hexagonal YZrB4 [P6/mmm] | r2SCAN meta-GGA | frequency of the lowest Γ-point optical mode (negative values denote imaginary frequencies) 192.8 cm⁻¹ | average linear thermal expansion coefficient at 300 K 5.514 ppm/°C | linear thermal expansion coefficient perpendicular to the c axis at 300 K 4.944 ppm/°C | c-axis coefficient of thermal expansion (CTE) at 300 K 6.654 ppm/°C | average Grüneisen parameter at 300 K 1.312 | Cp (300 K) 102.96 J/(mol K)
half-Heusler YNiSb | r2SCAN meta-GGA | phonon entropy Sph(50 K) 8.7 J/(mol K) | phonon entropy Sph(100 K) 34.2 J/(mol K) | phonon entropy Sph(200 K) 76.2 J/(mol K) | phonon entropy Sph(298 K) 103.8 J/(mol K) | phonon entropy Sph(600 K) 154.8 J/(mol K) | phonon entropy Sph(1000 K) 192.9 J/(mol K)
trigonal HfTi3Bi2As2 [P3m1] | r2SCAN meta-GGA | energy above the convex hull 36 meV/atom | cohesive energy 4.53 eV/atom | density of states at the Fermi energy 0.36 per eV per atom | unenhanced Sommerfeld coefficient γ 6.80 mJ/(mol K²) | crystallographic density Dx 8.99 g/cm^3 | E_form (SOC) -0.681 eV/atom
orthorhombic TaNi2Sb2 [Pnma] | r2SCAN+rVV10 | energy above the convex hull 92 meV/atom | cohesive energy 4.96 eV/atom | density of states at the Fermi energy 0.50 per eV per atom | unenhanced Sommerfeld coefficient γ 5.95 mJ/(mol K²) | crystallographic density Dx 9.43 g/cm^3 | E_form (SOC) -0.208 eV/atom
rhombohedral ordered Hf0.8Ti0.2N [R-3m] | r2SCAN meta-GGA | energy above the convex hull 44 meV/atom | cohesive energy 7.29 eV/atom | density of states at the Fermi energy 0.33 per eV per atom | unenhanced Sommerfeld coefficient γ 1.58 mJ/(mol K²) | crystallographic density Dx 12.33 g/cm^3 | E_form (SOC) -1.875 eV/atom
Ti3Nb2In2 [C2/m] | r2SCAN meta-GGA | energy above the convex hull 51 meV/atom | cohesive energy 4.68 eV/atom | density of states at the Fermi energy 0.59 per eV per atom | unenhanced Sommerfeld coefficient γ 9.73 mJ/(mol K²) | crystallographic density Dx 7.16 g/cm^3
scheelite-type CaSeO4 | PET-OMAD-S (machine-learned potential) | average linear thermal expansion coefficient at 300 K 14.25 ppm/°C | average Grüneisen parameter at 300 K 1.391 | Cp (300 K) 113.16 J/(mol K) | entropy at 298.15 K 114.00 J/(mol K)
orthorhombic Y2Co3Ge5 [Ibam] | r2SCAN meta-GGA | energy above the convex hull 0.0 meV/atom | cohesive energy 4.71 eV/atom | density of states at the Fermi energy 0.47 per eV per atom | unenhanced Sommerfeld coefficient γ 11.1 mJ/(mol K²) | crystallographic density Dx 7.40 g/cm^3